DFT results

Crystal	Space group	Case	Functional	Result
orthorhombic NiCu3 intermetallic	#44	-	r²SCAN	modulus of rigidity 61.4 GPa; modulus of elasticity in tension 165 GPa; ν 0.35; crystal density 9.29 g/cm3; K 179 GPa; AU 0.41
monoclinic strontium zinc rhodium oxide (Sr2ZnRhO6)	#14	-	HSE	calculated Eg 1.21 eV
trigonal In2Al4P3Sb3	#156	under biaxial strain of -3% in the (11-20) plane, other dimensions fixed	r²SCAN	lowest q = 0 optical phonon frequency ν_opt (minus sign if imaginary) 21.85 cm^-1
hexagonal LaGaSn intermetallic	#191	-	v2-sregTM	density of states within about 0.2 eV of the Fermi energy 0.340 states/eV per atom
tetragonal CrAg8 intermetallic	#139	-	r²SCAN	site-resolved magnetic moment (Cr) 3.99 μ_B
orthorhombic yttrium scandium gallium oxide (Y5ScGa2O2)	#38	-	HSE	mean atomic volume 20.5 Å³/atom
triclinic C16H14Cl2Mo2N6O5	#2	-	r2SCAN+rVV10	dNN(N–H) 1.03 Å; dNN(C–H) 1.08 Å; distance between nearest nitrogen atoms 1.33 Å; dNN(C–N) 1.34 Å; dNN(Mo–O) 1.70 Å; dNN(Mo–Cl) 2.42 Å
trigonal strontium nickel fluoride (SrNi2F6)	#162	-	r2SCAN+U	E_above_hull 14 meV atom⁻¹; crystal density 4.24 g/cm3